First-principles data

Formula; Functional; Remark; Result
non-crystalline La0.33Ti0.31Si0.19Hf0.17Ox; r2SCAN with HSE06's shift; a learned potential made the glass; "computed E_g (Tauc) 4.52 eV; real part of the refractive index at 633 nm 2.057"
amorphous Si62B21Al17 oxide; r2SCAN with HSE06's shift; a learned potential made the glass; "computed E_g (Tauc) 7.14 eV; real part of the refractive index at 633 nm 1.484"
non-crystalline Hf0.52Al0.35Ti0.13Ox; r2SCAN with HSE06's shift; a learned potential made the glass; "computed E_g (Tauc) 4.176 eV; real part of the refractive index at 633 nm 2.032"
amorphous Nb69Ta18Ti13 oxide; r2SCAN with HSE06's shift; a learned potential made the glass; "computed E_g (Tauc) 4.181 eV; real part of the refractive index at 633 nm 2.160"
non-crystalline silicon boron oxynitride (Si0.87B0.13O0.648N0.858); r2SCAN with HSE06's shift; a learned potential made the glass; "computed E_g (Tauc) 5.055 eV; real part of the refractive index at 633 nm 1.792"
non-crystalline Li0.35Al0.34Si0.31Ox; r2SCAN with HSE06's shift; a learned potential made the glass; "computed E_g (Tauc) 6.164 eV; real part of the refractive index at 633 nm 1.581"
non-crystalline Hf0.67Mg0.33Ox; r2SCAN with HSE06's shift; a learned potential made the glass; "computed E_g (Tauc) 5.495 eV; real part of the refractive index at 633 nm 1.991"
non-crystalline Ge–Sb–Se–S (22 at.% Ge, 13 at.% Sb, 21 at.% Se and 44 at.% S); r2SCAN with HSE06's shift; "a learned potential made the glass; this method failed a lab check: Tauc gap, between like materials"; computed E_g (Tauc) 2.039 eV